cesium cerium copper fluoride Cs2CeCu3F12 (No. 166) by r2SCAN+U → hull distance 20 meV/atom, theoretical density 4.43 g cm⁻³
lead manganese fluoride PbMn2F8 (No. 121) by r2SCAN+U → hull distance 0.0 meV/atom, theoretical density 5.25 g cm⁻³, E_form (SOC) -2.700 eV/atom
barium titanium oxide Ba4Ti11O26 (No. 1) by r²SCAN → hull distance 35 meV/atom, cohesive energy per atom 6.61 eV/atom, theoretical density 4.61 g cm⁻³
iron(III) metaphosphate (No. 9) by r2SCAN+U → hull distance 0.0 meV/atom, theoretical density 3.05 g cm⁻³ [measured: FeP3O9 (amorphous): density 2.8 g/cm³ (melt-quenched glass)]
Cs4V2O3S4 (No. 62) by r2SCAN+rVV10 → hull distance 0.0 meV/atom, cohesive energy per atom 4.50 eV/atom, theoretical density 3.80 g cm⁻³
GeOF2 (Pnna) by r2SCAN+rVV10 → hull distance 91 meV/atom, cohesive energy per atom 4.40 eV/atom, theoretical density 3.70 g cm⁻³
C18H34Ge4S2 (No. 2) by r2SCAN+rVV10 → hull distance 136 meV/atom, cohesive energy per atom 4.22 eV/atom, theoretical density 1.61 g cm⁻³
cesium barium lead chloride Cs3BaPb2Cl9 (No. 164) by r2SCAN+rVV10 → hull distance 64 meV/atom, cohesive energy per atom 3.58 eV/atom, theoretical density 3.70 g cm⁻³, E_form (SOC) -2.038 eV/atom
C4SBr4 (No. 7) by r2SCAN+rVV10 → hull distance 286 meV/atom, cohesive energy per atom 4.17 eV/atom, theoretical density 3.36 g cm⁻³
Y(SeH)Se (Pmn21) by r2SCAN+rVV10 → hull distance 37 meV/atom, cohesive energy per atom 4.38 eV/atom, theoretical density 4.27 g cm⁻³
K4Nb2OS10 (No. 29) by r2SCAN+rVV10 → hull distance 6 meV/atom, cohesive energy per atom 4.22 eV/atom, theoretical density 2.70 g cm⁻³
KCu2Br2Cl (No. 63) by r2SCAN+rVV10 → hull distance 37 meV/atom, cohesive energy per atom 3.21 eV/atom, theoretical density 3.99 g cm⁻³
Rb2NaUSe4 (P2/m) by r2SCAN+rVV10 → hull distance 16 meV/atom, cohesive energy per atom 3.90 eV/atom, theoretical density 5.06 g cm⁻³, E_form (SOC) -1.458 eV/atom
RbVSe2 (Fddd) by r2SCAN+rVV10 → hull distance 64 meV/atom, cohesive energy per atom 3.93 eV/atom, theoretical density 4.03 g cm⁻³
C21H16O2S (P1) by r2SCAN+rVV10 → hull distance 179 meV/atom, cohesive energy per atom 5.28 eV/atom, theoretical density 1.41 g cm⁻³
Cs2KGa9 (I-4m2) by r²SCAN → hull distance 0.0 meV/atom, cohesive energy per atom 2.54 eV/atom, theoretical density 5.11 g cm⁻³